{"compound": "tetragonal Tl3CuF6", "space_group": "#139", "method": "r2SCAN+U", "mean Bader charge on thallium atoms [e]": 1.05, "mean Bader charge on copper atoms [e]": 1.41, "mean Bader charge on fluorine atoms [e]": -0.76}
{"compound": "orthorhombic MgMn3Rh4", "space_group": "#47", "method": "r2SCAN", "mean Bader charge on magnesium atoms [e]": 1.59, "mean Bader charge on manganese atoms [e]": 0.80, "mean Bader charge on rhodium atoms [e]": -1.00}
{"compound": "tetragonal V2Co2Zn", "space_group": "#127", "method": "r2SCAN", "mean Bader charge on vanadium atoms [e]": 1.00, "mean Bader charge on cobalt atoms [e]": -0.95, "mean Bader charge on zinc atoms [e]": -0.10}
{"compound": "orthorhombic Sc3Fe4P4", "space_group": "#71", "method": "r2SCAN", "mean Bader charge on scandium atoms [e]": 1.57, "mean Bader charge on iron atoms [e]": 0.23, "mean Bader charge on phosphorus atoms [e]": -1.41}